Crystal; Symmetry; Theory; Remark; Result
tetragonal Rb₂VCl₆; I4/mmm; r2SCAN+U+rVV10; -; unit-cell volume (18 atoms) 470.3 Å³
4H-germanium; -; SCAN; -; "unit cell volume 183.3 Å³; number of atoms in the cell 8"
trigonal WMoCSi; P3m1; GGA-PBEsol; -; "cell volume V 49.43 Å³; number of atoms in the cell 4; volume per atom 12.36 Å³"
orthorhombic CsRbK₂Pd₂P₄; Amm2; r2SCAN+rVV10; -; "unit cell volume 540.2 Å³; number of formula units Z 2; volume per atom 27.01 Å³"
MoNiCuAl; Pmmm; GGA-PBEsol; -; "cell volume V 51.36 Å³; number of atoms in the cell 4"
trigonal Hf₆CN₂; P3̄1m; GGA-PBEsol; -; "conventional cell volume 139.1 Å³; number of formula units Z 1; volume per atom 15.46 Å³"
monoclinic AgFeBr₂I₂; C2; r²SCAN; -; volume of the unit cell (Z = 2) 441.1 Å³
monoclinic AuSnAs; C2; optB88-vdW; -; unit cell volume (12 atoms) 315.9 Å³
cubic V₄GaS₈; F4̄3m; PET-OMat-S (machine-learned potential); -; "cell volume V (52 atoms) 918.9 Å³; volume per atom 17.67 Å³"
TaCN3; R-3c; r²SCAN; -; "unit-cell volume (hexagonal axes) 289.8 Å³; number of atoms in the cell 30"
HfSi3C4; R3m; PET-OMAD-S+D3(BJ) (machine-learned potential); -; "unit cell volume (hexagonal axes) 274.6 Å³; number of atoms in the cell 24"
WReS2Te2; P-6m2; r2SCAN+D3(BJ); -; "unit cell volume 129.6 Å³; number of formula units Z 1; volume per atom 21.60 Å³"
tetragonal GaAlN₂; P4̄m2; GGA-PBEsol; -; "volume of the conventional unit cell 87.38 Å³; number of formula units Z 2"
orthorhombic In₂GaN₃; Cmc2₁; PET-OMat-S+D3(BJ) (machine-learned potential); -; unit cell volume (24 atoms) 340.3 Å³
hexagonal WCu₅; P6₃22; GGA-PBEsol; -; "unit cell volume (12 atoms) 146.5 Å³; volume per atom 12.21 Å³"
rhombohedral GaInO₃; R3̄; PET-MAD-S 1.6 (machine-learned potential); -; "cell volume V (hexagonal axes, Z = 6) 333.9 Å³; volume per atom 11.13 Å³"
monoclinic ReSCl; C2/m; GGA-PBE; -; "unit cell volume (Z = 12) 1115 Å³; volume per atom 30.98 Å³"
monoclinic Ge₃Sb₂Se₃Te₃; C2/m; optB88-vdW; -; "cell volume 635.7 Å³; number of atoms in the cell 22"
CuC6O6S2F4·6H2O; P-1; r2SCAN+rVV10; -; unit cell volume (37 atoms) 362.6 Å³
orthorhombic Ca₃Cu₂; Immm; HSE06; -; "unit-cell volume 283.6 Å³; number of atoms in the cell 10"
rhombohedral CaIn₂Se₂; R3̄m; r2SCAN+rVV10; -; "volume of the unit cell (hexagonal axes, Z = 3) 409.1 Å³; volume per atom 27.27 Å³"
orthorhombic ScZr₂Ru₂; Cmcm; r²SCAN; -; unit cell volume (Z = 4) 365.0 Å³
Mn; Im-3m; GGA-PBEsol; not the ground state; "unit-cell volume 20.87 Å³; number of atoms in the cell 2; volume per atom 10.44 Å³"
triclinic K₂Sb₂SSe₃; P1; GGA-PBEsol; -; "cell volume V 249.9 Å³; number of formula units Z 1"